With DFT-LDA, we obtain for tetragonal scandium rhodium nickel boride ScRh₂NiB [No. 123] a conventional cell volume of 62.61 Å³ and a number of atoms in the cell of 5.
Calculations on orthorhombic calcium titanium oxide CaTi₂O₄ [No. 63] with DFT (PBEsol) yield a conventional cell volume (Z = 4) of 295.0 Å³.
With HSE06+D3, we obtain for C8H24Al2N2 [P21/c] (remark: doubtful: two programs disagree under rVV10) a conventional cell volume (Z = 2) of 634.6 Å³ and a volume per atom of 8.814 Å³.
With DFT (PBEsol), we obtain for trigonal palladium nickel telluride Pd₂NiTe₆ [No. 162] a conventional cell volume (9 atoms) of 210.3 Å³.
Calculations on monoclinic calcium rhodium boride Ca₂Rh₂B [No. 15] with DFT (r2SCAN) yield a conventional cell volume (Z = 4) of 364.6 Å³.
Calculations on monoclinic Ge₂Si₂TaZr [No. 5] with MACE-MPA-0 (machine-learned potential) yield a conventional cell volume of 194.3 Å³ and a number of formula units Z of 2.
With DFT (r2SCAN), we obtain for KLaAg6Sc3SbO12 [P312] a conventional cell volume (Z = 1) of 366.5 Å³.
With hybrid DFT (HSE06), we obtain for cubic calcium magnesium fluoride Ca₃MgF₈ [No. 221] a conventional cell volume of 153.0 Å³ and a number of formula units Z of 1.